First-principles data

Task: estimate the r2SCAN+rVV10 result for SbI3Br2Cl6 (P-1, #2).
Answer: absolute value of eQV_zz/h at the bromine nucleus 641 MHz and highest Br NQR frequency 321 MHz

Task: estimate the r2SCAN meta-GGA result for CsGaGeO4 (P6_3, #173).
Answer: absolute value of eQV_zz/h at the gallium nucleus 6.74 MHz, highest Ga NQR frequency 3.37 MHz, V_zz(Ge) 0.88 ×10²¹ V/m², (V_xx − V_yy)/V_zz at the Ge site 0.00, absolute value of eQV_zz/h at the germanium nucleus 4.17 MHz and highest Ge NQR frequency 0.695 MHz

Task: estimate the r2SCAN meta-GGA result for TaNb4In (C2/m, #12).
Answer: absolute value of eQV_zz/h at the indium nucleus 71.0 MHz and highest In NQR frequency 11.7 MHz

Task: estimate the r2SCAN meta-GGA result for TaSb2 (I4/mcm, #140).
Answer: absolute value of eQV_zz/h at the antimony nucleus 148 MHz and highest Sb NQR frequency 39.9 MHz

Q: What does r2SCAN meta-GGA give for Gd2CuO4 (I4/mmm)?
A: The absolute value of eQV_zz/h at the copper nucleus is 3.91 MHz and the highest Cu NQR frequency is 1.95 MHz.

Q: What does r2SCAN+U give for RbKUF6 (P-31c)?
A: The absolute value of eQV_zz/h at the potassium nucleus is 2.47 MHz, the highest K NQR frequency is 1.24 MHz, the V_zz(F) is 1.99 ×10²¹ V/m² and the (V_xx − V_yy)/V_zz at the F site is 0.26.

Task: estimate the r2SCAN+U result for ZnCrF6 (R-3).
Answer: absolute value of eQV_zz/h at the chromium nucleus 38.0 MHz, highest Cr NQR frequency 19.0 MHz, V_zz(F) 12.4 ×10²¹ V/m² and (V_xx − V_yy)/V_zz at the F site 0.14

Q: What does r2SCAN+U give for MgMnV2O6 (Cm, #8)?
A: The absolute value of eQV_zz/h at the manganese nucleus is 26.9 MHz and the highest Mn NQR frequency is 7.82 MHz.

Task: estimate the r2SCAN meta-GGA result for LaAu5In (I-4m2, #119).
Answer: absolute value of eQV_zz/h at the indium nucleus 105 MHz and highest In NQR frequency 17.5 MHz

Q: What does r2SCAN meta-GGA give for SrAu4In2Al (R-3m, #166)?
A: The absolute value of eQV_zz/h at the indium nucleus is 128 MHz, the highest In NQR frequency is 21.3 MHz, the V_zz(Al) is 0.94 ×10²¹ V/m², the (V_xx − V_yy)/V_zz at the Al site is 0.00, the absolute value of eQV_zz/h at the aluminum nucleus is 3.35 MHz and the highest Al NQR frequency is 1.00 MHz.

Q: What does r2SCAN+rVV10 give for TlScGeCl6 (P312, #149)?
A: The absolute value of eQV_zz/h at the chlorine nucleus is 12.7 MHz and the highest Cl NQR frequency is 6.50 MHz.

Task: estimate the r2SCAN meta-GGA result for Co2NiGa4 (I4/mmm, #139).
Answer: absolute value of eQV_zz/h at the nickel nucleus 8.06 MHz, highest Ni NQR frequency 4.03 MHz, V_zz(Ga) 8.77 ×10²¹ V/m², (V_xx − V_yy)/V_zz at the Ga site 0.20, absolute value of eQV_zz/h at the gallium nucleus 36.3 MHz and highest Ga NQR frequency 18.3 MHz

Q: What does r2SCAN+rVV10 give for aurivilliusite (Hg2OI)?
A: The absolute value of eQV_zz/h at the iodine nucleus is 240 MHz and the highest I NQR frequency is 67.9 MHz.

Q: What does r2SCAN meta-GGA give for In2Ga8Al (P4/mmm, #123)?
A: The absolute value of eQV_zz/h at the aluminum nucleus is 1.94 MHz and the highest Al NQR frequency is 0.581 MHz.

Q: What does r2SCAN meta-GGA give for Li3Mg2NbO6 (Fddd, #70)?
A: The absolute value of eQV_zz/h at the niobium nucleus is 8.85 MHz and the highest Nb NQR frequency is 1.42 MHz.

Task: estimate the r2SCAN meta-GGA result for Zr4RuN2 (Cmcm, #63).
Answer: absolute value of eQV_zz/h at the nitrogen nucleus 0.196 MHz and highest N NQR frequency 0.167 MHz

Q: What does r2SCAN+rVV10 give for Rb3K3MgI8 (R-3m, #166)?
A: The absolute value of eQV_zz/h at the potassium nucleus is 1.26 MHz, the highest K NQR frequency is 0.695 MHz, the V_zz(Mg) is -0.033 ×10²¹ V/m², the (V_xx − V_yy)/V_zz at the Mg site is 0.00, the absolute value of eQV_zz/h at the magnesium nucleus is 0.158 MHz and the highest Mg NQR frequency is 0.047 MHz.

Q: What does r2SCAN meta-GGA give for LaMg2Al9 (R-3m, #166)?
A: The absolute value of eQV_zz/h at the magnesium nucleus is 1.09 MHz and the highest Mg NQR frequency is 0.326 MHz.

Task: estimate the r2SCAN meta-GGA result for Rb2LiNd(BO3)2 (Pbcm).
Answer: absolute value of eQV_zz/h at the lithium nucleus 0.095 MHz and highest Li NQR frequency 0.048 MHz

Q: What does r2SCAN+rVV10 give for Ta3SBr6Cl (P3m1, #156)?
A: The absolute value of eQV_zz/h at the sulfur nucleus is 1.91 MHz, the highest S NQR frequency is 0.956 MHz, the V_zz(Cl) is -6.36 ×10²¹ V/m², the (V_xx − V_yy)/V_zz at the Cl site is 0.00, the absolute value of eQV_zz/h at the chlorine nucleus is 12.6 MHz and the highest Cl NQR frequency is 6.28 MHz.

Task: estimate the r2SCAN meta-GGA result for La5RuGa2 (Pbam).
Answer: absolute value of eQV_zz/h at the gallium nucleus 9.14 MHz and highest Ga NQR frequency 5.27 MHz

Task: estimate the r2SCAN meta-GGA result for CoRuAl2 (P4/mmm, #123).
Answer: absolute value of eQV_zz/h at the ruthenium nucleus 12.1 MHz, highest Ru NQR frequency 3.24 MHz, V_zz(Al) 0.05 ×10²¹ V/m², (V_xx − V_yy)/V_zz at the Al site 0.54, absolute value of eQV_zz/h at the aluminum nucleus 0.191 MHz and highest Al NQR frequency 0.054 MHz

Task: estimate the r2SCAN meta-GGA result for LaScPd2Si2 (P-3m1, #164).
Answer: absolute value of eQV_zz/h at the scandium nucleus 11.1 MHz, highest Sc NQR frequency 2.37 MHz, V_zz(Pd) 9.55 ×10²¹ V/m², (V_xx − V_yy)/V_zz at the Pd site 0.00, absolute value of eQV_zz/h at the palladium nucleus 152 MHz and highest Pd NQR frequency 45.7 MHz

Q: What does r2SCAN meta-GGA give for Ba2ScPt4Sn3 (P-4m2, #115)?
A: The absolute value of eQV_zz/h at the scandium nucleus is 20.4 MHz and the highest Sc NQR frequency is 4.36 MHz.